compound  symmetry  system  method  result
AgCuHgGeS₄  I4̄, No. 82  elements: metals  r²SCAN  formation energy of the most stable exchange antisite pair 0.22 eV
C₁₈H₁₆O₅  Cc, No. 9  -  r2SCAN+rVV10  E above hull 213 meV atom⁻¹; cohesive energy Ec 5.13 eV/atom; mass per unit volume 1.45 g/cc
SrCa₄S₅  C2/m, No. 12  -  r²SCAN  upper limit of the phonon spectrum 339 cm-1; highest Γ-point LO phonon wavenumber 339 cm-1; ⟨ωph⟩ 192 cm-1; Debye temperature ΘD based on the mean phonon frequency ⟨ω⟩ 368 K; largest gap in the phonon spectrum 0 cm-1; E_ZPE 35.7 meV atom⁻¹
C₁₀H₁₃NO₃  P1̄, No. 2  -  r2SCAN+rVV10 shifted to the HSE06 gap  RI at 589 nm (vibration direction 3° from a) 1.57; index of refraction at 9° to the b-axis for a wavelength of 589 nm 2.09; n(589 nm) nearly ⊥ ab 2.12